compound & symmetry & case & method & result \\
\hline
fluorite-type CoSi₂ & Fm3̄m & - & PET-MAD-S 1.6 (machine-learned potential) & lowest optical phonon at the zone centre (negative if imaginary) 301.6 cm⁻¹ \\
LiBaCl3 & R-3c & - & DFT (r2SCAN) & computed band gap 5.55 eV \\
PbSiAsSb & R3m & sheet, 1 layer & DFT (LDA) & cleavage energy 0.11 J/m² \\
B6 Nb2 V1 & R3̄m & - & PET-OMAD-S (machine-learned potential) & transverse speed of sound in a polycrystal 5.552 km/s; elastic Debye temperature 885.8 K \\